r2SCAN run on LaZnSbO (space group P4/nmm) finished: vibrational contribution to the entropy at 50 K = 20.4 J/(mol K), vibrational contribution to the entropy at 100 K = 54.4 J/(mol K), vibrational contribution to the entropy at 200 K = 106.8 J/(mol K), vibrational contribution to the entropy at 298 K = 142.4 J/(mol K), vibrational contribution to the entropy at 600 K = 209.2 J/(mol K), vibrational contribution to the entropy at 1000 K = 259.6 J/(mol K)
r2SCAN run on Sr-Ag-Au compound SrAg2Au3 (space group P6/mmm, no. 191) finished: E_above_hull = 44 meV/atom, cohesive energy = 3.36 eV atom⁻¹, N(E_F) = 0.34 per eV per atom, bare Sommerfeld coefficient = 4.86 mJ/(mol K²), density ρ = 11.61 g/cc, formation enthalpy with spin-orbit coupling = -0.395 eV atom⁻¹
r2SCAN+U run on EuCu(SeO3)2 (space group C2/c, no. 15) finished: E_above_hull = 1 meV/atom, N(E_F) = 0.67 per eV per atom, bare Sommerfeld coefficient = 15.8 mJ/(mol K²), density ρ = 5.26 g/cc
r2SCAN run on Mg-Rh-Pd compound Mg8RhPd2 (space group C2/m, no. 12) finished: E_above_hull = 32 meV/atom, cohesive energy = 2.87 eV atom⁻¹, N(E_F) = 0.36 per eV per atom, bare Sommerfeld coefficient = 9.3 mJ/(mol K²), density ρ = 4.22 g/cc
r2SCAN run on Mg-Ag-Al compound Mg16AgAl12 (space group Cm, no. 8) finished: E_above_hull = 6 meV/atom, cohesive energy = 2.56 eV atom⁻¹, N(E_F) = 0.30 per eV per atom, bare Sommerfeld coefficient = 20.3 mJ/(mol K²), density ρ = 2.41 g/cc
r2SCAN run on Sc4SbN2S (space group P-6m2, no. 187) finished: E_above_hull = 142 meV/atom, cohesive energy = 5.66 eV atom⁻¹, N(E_F) = 0.54 per eV per atom, bare Sommerfeld coefficient = 10.16 mJ/(mol K²), density ρ = 4.81 g/cc, formation enthalpy with spin-orbit coupling = -1.763 eV atom⁻¹
PBEsol+DMFT run on Zr2MoSi2 (space group P4/mbm) finished: Sommerfeld coefficient γ = 3.870 mJ/(mol K²)
r2SCAN run on ZrRuRhPt (space group Pmmm) finished: E_above_hull = 58 meV/atom, cohesive energy = 6.49 eV atom⁻¹, N(E_F) = 0.87 per eV per atom, bare Sommerfeld coefficient = 8.16 mJ/(mol K²), density ρ = 13.15 g/cc, formation enthalpy with spin-orbit coupling = -0.707 eV atom⁻¹
r2SCAN run on barium magnesium germanide (BaMg5Ge2) (space group Immm, no. 71) finished: E_above_hull = 27 meV/atom, cohesive energy = 2.65 eV atom⁻¹, N(E_F) = 0.23 per eV per atom, bare Sommerfeld coefficient = 4.24 mJ/(mol K²), density ρ = 3.46 g/cc
PBEsol run on Rh-Ni compound Rh2Ni (space group Immm, no. 71) finished: lowest zone-centre optic mode frequency (negative when imaginary) = 158.9 cm^-1, α_V/3 (300 K) = 8.594 ×10⁻⁶ K⁻¹, macroscopic Grüneisen parameter at 300 K = 2.181, heat capacity at constant pressure (300 K) = 74.49 J/(mol K), 298.15 K entropy = 91.86 J/(mol K)
PBEsol+DMFT run on Co-Ni compound CoNi3 (space group R-3m, no. 166) finished: Sommerfeld coefficient γ = 113.44 mJ/(mol K²)
r2SCAN+rVV10 run on K3GeSe3 (space group C2/m, no. 12) finished: vibrational contribution to the entropy at 50 K = 49.0 J/(mol K), vibrational contribution to the entropy at 100 K = 123.9 J/(mol K), vibrational contribution to the entropy at 200 K = 227.5 J/(mol K), vibrational contribution to the entropy at 298 K = 293.3 J/(mol K), vibrational contribution to the entropy at 600 K = 413.0 J/(mol K), vibrational contribution to the entropy at 1000 K = 501.2 J/(mol K)
r2SCAN run on strontium iridium silicide (Sr3Ir3Si2) (space group Pnma, no. 62) finished: E_above_hull = 55 meV/atom, cohesive energy = 5.16 eV atom⁻¹, N(E_F) = 0.43 per eV per atom, bare Sommerfeld coefficient = 8.08 mJ/(mol K²), density ρ = 8.49 g/cc, formation enthalpy with spin-orbit coupling = -0.626 eV atom⁻¹
PET-OMAD-S (machine-learned potential) run on Sr2NBr (space group R-3m) finished: α_V/3 (300 K) = 17.89 ×10⁻⁶ K⁻¹, macroscopic Grüneisen parameter at 300 K = 1.573, heat capacity at constant pressure (300 K) = 96.08 J/(mol K), 298.15 K entropy = 144.16 J/(mol K)
r2SCAN run on PuAgAsO (space group P4/nmm) finished: E_above_hull = 35 meV/atom, cohesive energy = 4.65 eV atom⁻¹, N(E_F) = 0.38 per eV per atom, bare Sommerfeld coefficient = 3.64 mJ/(mol K²), density ρ = 10.4 g/cc, formation enthalpy with spin-orbit coupling = -1.702 eV atom⁻¹
r2SCAN run on KNbO(P2O7) (space group P21/c, no. 14) finished: vibrational contribution to the entropy at 50 K = 26 J/(mol K), vibrational contribution to the entropy at 100 K = 73 J/(mol K), vibrational contribution to the entropy at 200 K = 162 J/(mol K), vibrational contribution to the entropy at 298 K = 234 J/(mol K), vibrational contribution to the entropy at 600 K = 396 J/(mol K), vibrational contribution to the entropy at 1000 K = 535 J/(mol K)
r2SCAN run on La-Mg-Zn compound La3Mg7Zn4 (space group C2/m, no. 12) finished: E_above_hull = 35 meV/atom, cohesive energy = 2.33 eV atom⁻¹, N(E_F) = 0.69 per eV per atom, bare Sommerfeld coefficient = 22.7 mJ/(mol K²), density ρ = 4.24 g/cc
r2SCAN run on Ag-Zn-Al compound Ag2Zn3Al (space group C2/c, no. 15) finished: E_above_hull = 47 meV/atom, cohesive energy = 2.29 eV atom⁻¹, N(E_F) = 0.25 per eV per atom, bare Sommerfeld coefficient = 3.54 mJ/(mol K²), density ρ = 7.87 g/cc
r2SCAN run on calcium yttrium manganese silicide (CaY3Mn4Si4) (space group P4mm, no. 99) finished: E_above_hull = 22 meV/atom, cohesive energy = 4.45 eV atom⁻¹, N(E_F) = 0.52 per eV per atom, bare Sommerfeld coefficient = 14.8 mJ/(mol K²), density ρ = 4.51 g/cc
PBEsol+DMFT run on hafnium zirconium titanium nitride (HfZr2TiN4) (space group Pmmm, no. 47) finished: Sommerfeld coefficient γ = 7.352 mJ/(mol K²)
PBEsol+DMFT run on TaVMo2Mn2Ge2 (space group P-4m2, no. 115), m/n superlattice, m = 1, n = 1 finished: Sommerfeld coefficient γ = 41.024 mJ/(mol K²)
r2SCAN+rVV10 run on CrMo2Se2S4 (space group R3m, no. 160) finished: Cv (T = 50 K) = 30.6 J/(mol K), Cv (T = 100 K) = 90.0 J/(mol K), Cv (T = 200 K) = 165.6 J/(mol K), Cv (T = 298 K) = 194.4 J/(mol K), Cv (T = 600 K) = 216.0 J/(mol K), Cv (T = 1000 K) = 221.4 J/(mol K)
r2SCAN run on Ru-V-Ga compound Ru2VGa (space group P4/mmm, no. 123) finished: E_above_hull = 65 meV/atom, cohesive energy = 5.51 eV atom⁻¹, N(E_F) = 0.47 per eV per atom, bare Sommerfeld coefficient = 4.40 mJ/(mol K²), density ρ = 10.02 g/cc
r2SCAN run on scandium oxide (Sc4O) (space group Pm-3m, no. 221) finished: E_above_hull = 88 meV/atom, cohesive energy = 4.99 eV atom⁻¹, N(E_F) = 0.60 per eV per atom, bare Sommerfeld coefficient = 7.05 mJ/(mol K²), density ρ = 3.41 g/cc
r2SCAN+rVV10 run on C8H9F8N4NiSb (space group P4/nmm, no. 129) finished: vibrational contribution to the entropy at 50 K = 56 J/(mol K), vibrational contribution to the entropy at 100 K = 146 J/(mol K), vibrational contribution to the entropy at 200 K = 310 J/(mol K), vibrational contribution to the entropy at 298 K = 443 J/(mol K), vibrational contribution to the entropy at 600 K = 766 J/(mol K), vibrational contribution to the entropy at 1000 K = 1073 J/(mol K)
r2SCAN run on europium gallium germanide (Eu3Ga4Ge6) (space group C2/m, no. 12) finished: E_above_hull = 0.0 meV/atom, cohesive energy = 3.68 eV atom⁻¹, N(E_F) = 0.21 per eV per atom, bare Sommerfeld coefficient = 6.4 mJ/(mol K²), density ρ = 6.85 g/cc
r2SCAN run on Pd-Ag-Al compound Pd3Ag2Al (space group Cmmm, no. 65) finished: E_above_hull = 23 meV/atom, cohesive energy = 4.04 eV atom⁻¹, N(E_F) = 0.23 per eV per atom, bare Sommerfeld coefficient = 3.24 mJ/(mol K²), density ρ = 10.1 g/cc
r2SCAN run on Sr-Pt-Au-Al compound Sr2Pt3AuAl4 (space group P-4m2, no. 115) finished: E_above_hull = 45 meV/atom, cohesive energy = 4.80 eV atom⁻¹, N(E_F) = 0.50 per eV per atom, bare Sommerfeld coefficient = 11.7 mJ/(mol K²), density ρ = 8.79 g/cc, formation enthalpy with spin-orbit coupling = -0.951 eV atom⁻¹
r2SCAN run on Sc-Zr-In compound Sc2ZrIn3 (space group P4/mmm, no. 123) finished: E_above_hull = 1 meV/atom, cohesive energy = 4.01 eV atom⁻¹, N(E_F) = 0.58 per eV per atom, bare Sommerfeld coefficient = 8.28 mJ/(mol K²), density ρ = 6.58 g/cc
r2SCAN run on Sr2Pt3O9 (space group I23) finished: Cv (T = 50 K) = 50 J/(mol K), Cv (T = 100 K) = 112 J/(mol K), Cv (T = 200 K) = 209 J/(mol K), Cv (T = 298 K) = 265 J/(mol K), Cv (T = 600 K) = 323 J/(mol K), Cv (T = 1000 K) = 339 J/(mol K)
PBEsol+DMFT run on W-Rh compound WRh3 (space group I4/mmm, no. 139), pressure: 5 GPa finished: Sommerfeld coefficient γ = 12.132 mJ/(mol K²)
r2SCAN run on Y-Rh-Pd compound YRh2Pd3 (space group Cmmm, no. 65) finished: E_above_hull = 169 meV/atom, cohesive energy = 4.97 eV atom⁻¹, N(E_F) = 0.81 per eV per atom, bare Sommerfeld coefficient = 11.52 mJ/(mol K²), density ρ = 9.88 g/cc